Simulation summary

calcium fluoride (CaF2) in Fm-3m, cubic, oxygen dopant on a fluorine site adjacent to a fluorine interstitial; PBE0 (remark: the host may rearrange around O_F(+1)); binding energy of the complex for O(F)^{•} + F(i)′ -> (O(F)-F(i))^{×} (> 0 is attractive) 1.88 eV
Ag2InSe3 in Cc, monoclinic; r2SCAN+rVV10; elastic modulus c44 3.8 GPa; elastic modulus c55 8.3 GPa; elastic modulus c66 11.0 GPa; elastic modulus c15 5.1 GPa; elastic modulus c25 -4.7 GPa; elastic modulus c35 -1.0 GPa
ordered Cd0.5Zn0.5O in P-4m2, tetragonal; HSE06+SOC; undoped a-axis Seebeck coefficient at 900 K -613 μV/K; thermoelectric power of the undoped crystal parallel to the c axis at 900 K -584 μV/K
Ba3TiMoO8 in R3m, rhombohedral; HSE06; high-frequency dielectric constant 3.50; refractive index n 1.87; birefringence magnitude 0.025; sub-bandgap reflectance 0.092; high-frequency polarizability α_∞ 23.7 Å³ per formula unit